DFT results

BC (space group Fm-3m); r2SCAN; current spin polarization (I_maj − I_min)/(I_maj + I_min): 0.00 %; minimum plasma energy ħω_p over all directions: 13.56 eV; largest principal value of the plasma frequency tensor: 13.56 eV; ρλ: 3.8 10⁻¹⁶ Ω m²; best-axis ρλ product: 3.8 10⁻¹⁶ Ω m²; (ρλ)_max (worst axis): 3.8 10⁻¹⁶ Ω m²
CuCd (space group Pm-3m, No. 221); r2SCAN+rVV10; current spin polarization (I_maj − I_min)/(I_maj + I_min): 0.00 %; rms Fermi velocity: 14.72 10⁵ m/s; minimum plasma energy ħω_p over all directions: 9.50 eV; ρλ: 8.1 10⁻¹⁶ Ω m²; best-axis ρλ product: 8.1 10⁻¹⁶ Ω m²; (ρλ)_max (worst axis): 8.1 10⁻¹⁶ Ω m²
Sc2Rh3Ga (space group R-3m); r2SCAN; current spin polarization (I_maj − I_min)/(I_maj + I_min): 0.00 %; minimum plasma energy ħω_p over all directions: 3.07 eV; largest principal value of the plasma frequency tensor: 5.37 eV; ρλ: 15.0 10⁻¹⁶ Ω m²; best-axis ρλ product: 9.2 10⁻¹⁶ Ω m²; (ρλ)_max (worst axis): 22.0 10⁻¹⁶ Ω m²
YTe2 (space group P4/nmm, No. 129); r2SCAN; current spin polarization (I_maj − I_min)/(I_maj + I_min): 0.00 %; minimum plasma energy ħω_p over all directions: 0.26 eV; largest principal value of the plasma frequency tensor: 6.02 eV; ρλ: 27.6 10⁻¹⁶ Ω m²; best-axis ρλ product: 18.4 10⁻¹⁶ Ω m²; rms Fermi velocity: 13.37 10⁵ m/s